L21 Pd$_2$HfIn was studied in r2SCANh, where its net magnetic moment per f.u. equals 0.00 μB.
Within r2SCAN+rVV10, 3R-tantalum carbosulfide is found to have a net moment of 0.00 μB/formula unit.
Within r²SCAN, CrSeI (Pmma) is found to have a magnetic moment of 0.00 μB per formula unit.
sinoite (disilicon dinitride oxide) was studied in GGA-PBE, where its total magnetic moment equals 0.00 μB per formula unit.
Within r²SCAN, La$_4$Nb$_4$W$_5$O$_{27}$ (P4/mmm) is found to have a total magnetic moment per formula unit of 0.00 μB.
Within r²SCAN, LiTaRu$_2$ (Fm$\bar{3}$m) is found to have a net magnetic moment of 0.00 μB/formula unit.
AgPtF$_4$ (I4/mcm) was studied in r²SCAN, where its magnetic moment per formula unit equals 0.00 μB.
Fe$_3$Rh$_2$Ga (P$\bar{3}$m1) was studied in GGA-PBE, where its magnetic moment equals 9.2 μB per formula unit.
Within r²SCAN, Na$_3$LiFe$_4$O$_{12}$ (R3) is found to have a net magnetic moment of 0.00 μB per formula unit.
Within r²SCAN, ScZrMnCo$_3$ (R3m) is found to have a magnetic moment per formula unit of 5.19 μB.
Hf9S17 (P3m1) was studied in r²SCAN (remark: the magnetic order is undecided), where its magnetic moment equals 1.16 μB per formula unit.
Fe$_3$Li$_3$Se$_4$ (Cm) was studied in GGA-PBEsol (remark: another spin order may be lower), where its magnetic moment per formula unit equals 3.21 μB.
In$_4$Hf$_3$O$_{12}$ (P$\bar{1}$) was studied in r²SCAN, where its magnetic moment per formula unit equals 0.00 μB.
Rh$_2$Co$_3$ (R$\bar{3}$m) was studied in optPBE-vdW (remark: another spin order may be lower), where its total spin moment equals 6.15 μB per formula unit.
Within GGA-PBEsol, LaRuIrSi$_2$ (I$\bar{4}$m2) is found to have a net moment of 0.00 μB/formula unit.
NaCl-type neodymium(II) oxide was studied in rSCAN (remark: other calculations of this phase find no net moment), where its magnetic moment per formula unit equals 3.59 μB.
vanadium trichloride (VCl$_3$) (R$\bar{3}$) was studied in r²SCAN (remark: not the ground state), where its magnetic moment per formula unit equals 0.00 μB.
Within r²SCAN, PaPtSi (P6$_3$/mmc) is found to have a net moment of 0.42 μB/formula unit.
ThNi$_2$P$_2$ (P4/nmm) was studied in r²SCAN, where its net moment equals 0.00 μB/formula unit.
Sc3NiIn2 (P4/mmm) was studied in r2SCAN+rVV10 (remark: another spin order may be lower), where its total spin moment equals 0.61 μB per formula unit.
CdSb$_2$O$_6$ (P$\bar{3}$1m) was studied in HSE, where its net magnetic moment per f.u. equals 0.00 μB.
Within r²SCAN, Mo$_2$Fe$_3$Co (P6$_3$/mmc) is found to have a magnetic moment per formula unit of 9.77 μB.
Rh$_2$MoO$_6$ (P4$_2$/mnm) was studied in r2SCAN+U, where its net moment per formula unit equals 0.00 μB.
Within r²SCAN, Ra$_2$YPtO$_6$ (Fm$\bar{3}$m) is found to have a magnetic moment of 1.0 μB per formula unit.